{"formula": "GaV3B5", "sg": "P-3m1", "xc": "r2SCAN, for its lowest face", "surface energy [J/m²]": 1.26, "work function [eV]": 4.21}
{"formula": "Ga-doped Si(001) with +0.5% applied strain in Sb ambient (Δμ_Sb = −0.385 eV)", "xc": "VASP (PBE)", "surface energy [J/m²]": 0.691, "clearing potential [eV]": -0.922, "distance to a phase boundary [eV]": 0.52, "segregation energy [eV]": -0.648}
{"formula": "Si-doped Ge(001) in I ambient (Δμ_I = −0.47 eV)", "xc": "VASP (PBE)", "surface energy [J/m²]": 0.768, "mean surface stress [N/m]": 0.114, "distance to a phase boundary [eV]": 0.045, "segregation energy [eV]": -0.0649}